{"compound": "In₂Y₃Zn₄", "space_group": "C2/m, monoclinic", "method": "r2SCAN", "volume of the unit cell (Z = 2) [Å³]": 391.0, "volume per atom [Å³]": 21.72}
{"compound": "TaTe", "space_group": "P-6m2", "method": "PBEsol", "volume of the unit cell [Å³]": 41.71, "number of formula units Z": 1}
{"compound": "HfSi5Ge5C", "space_group": "Cm", "method": "PET-OMAD-S (machine-learned potential)", "volume of the unit cell (Z = 2) [Å³]": 479.2}
{"compound": "tetragonal PbTiO3", "space_group": "P4mm", "method": "SCAN", "remark": "doubtful: it relaxed to a cell whose proportions differ from the given one's by over 8%", "volume of the unit cell [Å³]": 63.75, "number of formula units Z": 1}
{"compound": "Fe₅Ni₇", "space_group": "C2/m, monoclinic", "method": "PBEsol", "volume of the unit cell [Å³]": 257.9, "number of atoms in the cell": 24, "volume per atom [Å³]": 10.75}
{"compound": "GaLaO₆W", "space_group": "Pmmn, orthorhombic", "method": "r2SCAN", "volume of the unit cell [Å³]": 459.0, "number of formula units Z": 4, "volume per atom [Å³]": 12.75}
{"compound": "InS", "space_group": "C2/m, monoclinic", "method": "PET-OMAD-S+D3(BJ) (machine-learned potential)", "volume of the unit cell (Z = 4) [Å³]": 197.4}
{"compound": "Al₃Cu₂", "space_group": "P3̄m1, trigonal", "method": "r2SCAN", "volume of the unit cell (Z = 1) [Å³]": 72.58}
{"compound": "HfS₈Ti₂Zr", "space_group": "Pmm2, orthorhombic", "method": "r2SCAN", "volume of the unit cell [Å³]": 280.3, "number of formula units Z": 1}
{"compound": "C₂PrRu₃", "space_group": "P6/mmm, hexagonal", "method": "PBE", "volume of the unit cell [Å³]": 76.25, "number of atoms in the cell": 6}
{"compound": "Al₂GaLu", "space_group": "P4/mmm, tetragonal", "method": "r2SCAN", "volume of the unit cell (4 atoms) [Å³]": 71.40, "volume per atom [Å³]": 17.85}
{"compound": "Rh₃Te₂", "space_group": "Cmcm, orthorhombic", "method": "r²SCAN+rVV10", "volume of the unit cell [Å³]": 356.6, "number of formula units Z": 4, "volume per atom [Å³]": 17.83}
{"compound": "Cl₅Cs₂ISn", "space_group": "I4mm, tetragonal", "method": "PET-OMat-S (machine-learned potential)", "volume of the unit cell (Z = 2) [Å³]": 673.1, "volume per atom [Å³]": 37.39}
{"compound": "Nb3AsP2", "space_group": "Fdd2", "method": "PBEsol", "volume of the unit cell (Z = 8) [Å³]": 770.8, "volume per atom [Å³]": 16.06}
{"compound": "AlCaCu₄", "space_group": "Cmmm, orthorhombic", "method": "r2SCAN", "volume of the unit cell [Å³]": 184.4, "number of formula units Z": 2, "volume per atom [Å³]": 15.37}
{"compound": "CaPd2Zn", "space_group": "I4/mmm", "method": "r2SCAN", "volume of the unit cell [Å³]": 137.2, "number of formula units Z": 2, "volume per atom [Å³]": 17.15}
{"compound": "Ba5Bi2O2", "space_group": "C2/m", "method": "PBEsol", "volume of the unit cell [Å³]": 602.5, "number of atoms in the cell": 18, "volume per atom [Å³]": 33.47}
{"compound": "La₃₆O₇₂SbW₅", "space_group": "P1̄, triclinic", "method": "r2SCAN", "volume of the unit cell (Z = 1) [Å³]": 1830}
{"compound": "S₂SeTi₃", "space_group": "Cm, monoclinic", "method": "PBEsol", "volume of the unit cell (12 atoms) [Å³]": 180.5, "volume per atom [Å³]": 15.04}
{"compound": "Rb3Np2PuSe6", "space_group": "C2/m", "method": "r²SCAN+rVV10", "volume of the unit cell (24 atoms) [Å³]": 766.6, "volume per atom [Å³]": 31.94}
{"compound": "Ba₆GeN₂Te", "space_group": "P6̄m2, hexagonal", "method": "PBE", "volume of the unit cell [Å³]": 339.0, "number of formula units Z": 1}
{"compound": "HfPS₆Sb", "space_group": "P2₁, monoclinic", "method": "r²SCAN+rVV10", "volume of the unit cell (72 atoms) [Å³]": 1802, "volume per atom [Å³]": 25.03}
{"compound": "Kr", "space_group": "Pm3̄n, cubic", "method": "r²SCAN+D3(BJ)", "volume of the unit cell [Å³]": 395.0, "number of atoms in the cell": 8, "volume per atom [Å³]": 49.38}
{"compound": "CuNi₄", "space_group": "I4/mmm, tetragonal", "method": "MACE-MPA-0 (machine-learned potential)", "volume of the unit cell [Å³]": 111.3, "number of atoms in the cell": 10}
{"compound": "ZrNi4Cu", "space_group": "F-43m", "method": "r2SCAN", "volume of the unit cell (24 atoms) [Å³]": 296.4, "volume per atom [Å³]": 12.35}
{"compound": "Au", "space_group": "P6/mmm, hexagonal", "method": "HSE06", "volume of the unit cell [Å³]": 18.97, "number of atoms in the cell": 1}
{"compound": "Cd₃Nb₂P₆S₆Ta₇", "space_group": "P6̄2m, hexagonal", "method": "PBEsol", "volume of the unit cell [Å³]": 425.0, "number of formula units Z": 1}
{"compound": "Hf₂Se₁₀TiZr₂", "space_group": "R3̄m, rhombohedral", "method": "SevenNet-l3i5 (machine-learned potential)", "remark": "doubtful: it relaxed to a cell whose proportions differ from the given one's by over 8%", "volume of the unit cell (hexagonal axes) [Å³]": 1004, "number of formula units Z": 3, "volume per atom [Å³]": 22.30}
{"compound": "Ba₄Hg₅In₃", "space_group": "Pm, monoclinic", "method": "r2SCAN", "volume of the unit cell [Å³]": 383.4, "number of formula units Z": 1}
{"compound": "N₂WZr", "space_group": "P6̄, hexagonal", "method": "LAK", "volume of the unit cell [Å³]": 144.6, "number of atoms in the cell": 12}
{"compound": "rock-salt TiN", "space_group": "Fm-3m", "method": "TPSS", "volume of the unit cell (8 atoms) [Å³]": 76.51}
{"compound": "Hf₂O₆Zr", "space_group": "P3̄m1, trigonal", "method": "PBEsol", "volume of the unit cell [Å³]": 96.54, "number of formula units Z": 1}